GaNb4Te6Se2 [Imm2] was studied in r2SCAN+rVV10, where its electron m* (∥ b) equals 0.62 m_0, its effective mass of electrons along the crystallographic a axis equals 0.74 m_0 and its c-axis electron effective mass equals 3.0 m_0.
WSe6ICl6 [P-1] was studied in r2SCAN+U+rVV10, where its conduction-band effective mass at 9° from the a axis equals 1.4 m_0, its effective electron mass at 7° to the b* axis equals 3.1 m_0 and its me* (10° from c*) equals 5.9 m_0.
Within r2SCAN+rVV10, C22H14O [P-1, No. 2] is found to have a conduction-band effective mass at 23° from the a axis of 2.5 m_0 and an electron effective mass along a direction 5° from [001] of 6.9 m_0.
EuGe(PO4)2 [C2/m] was studied in DFT-r2SCAN, where its electron m* (∥ b) equals 0.46 m_0, its electron effective mass at 10° from [10−1] equals 0.64 m_0 and its electron effective mass at 6° from [101] equals 0.79 m_0.
C6H9CdCl2N3S [P-1, No. 2] was studied in r2SCAN+rVV10, where its electron effective mass at 15° from [1−11] equals 4.6 m_0, its electron effective mass at 24° from [011] equals 7.6 m_0 and its conduction-band effective mass at 20° from the a axis equals 28 m_0.
Cs3MnH5 [I4/mcm, No. 140] was studied in DFT-r2SCAN, where its electron effective mass in the ab plane equals 5.8 m_0 and its c-axis electron effective mass equals 6.2 m_0.
Within DFT-r2SCAN, MgZnGeO4 [Imma, No. 74] is found to have an electron m* (∥ b) of 0.29 m_0, a c-axis electron effective mass of 0.30 m_0 and an effective mass of electrons along the crystallographic a axis of 0.32 m_0.
Within r2SCAN+U, BaMn(SO4)2 [R-3, No. 148] is found to have an electron effective mass in the ab plane of 0.65 m_0 and a c-axis electron effective mass of 0.69 m_0.
GaAl2N3 [Cm, No. 8] was studied in DFT-r2SCAN, where its conduction-band effective mass at 22° from the a axis equals 0.28 m_0, its electron m* (∥ b) equals 0.28 m_0 and its me* (22° from c*) equals 0.29 m_0.
Within r2SCAN+rVV10, Cs3KNp2Se6 [C2/m, No. 12] is found to have an effective mass of electrons along the crystallographic a axis of 30 m_0.
Rb3DyTa2O8 [P-3m1] was studied in DFT-r2SCAN, where its electron effective mass in the ab plane equals 0.47 m_0 and its c-axis electron effective mass equals 0.58 m_0.
Within r2SCAN+U, Sr2CrWO6 [I4/mmm, No. 139] is found to have an electron effective mass in the ab plane of 2.3 m_0 and a c-axis electron effective mass of 1.8 m_0.